We ran r²SCAN on lithium triniobate in Cmcm, orthorhombic and found that its mh* (∥ a) is 3.1 mₑ and its effective hole mass along the crystallographic c axis is 5.4 mₑ. We ran r2SCAN+rVV10 on Li2PuCl8 in C2/m and found that its hole effective mass at 11° from the c axis is 1.8 mₑ and its effective mass of holes at 11° to the bc-plane normal is 15 mₑ. We ran r2SCAN+rVV10 on UNaI4 in C2/m, monoclinic and found that its hole mass along the b-axis is 2.4 mₑ. When MgNi2O4 in Cm is calculated with r2SCAN+U, the hole effective mass at 3° from the normal to the ab plane is 1.2 mₑ, the valence-band hole effective mass at an angle of 3° to a is 1.5 mₑ and the hole mass along the b-axis is 4.1 mₑ.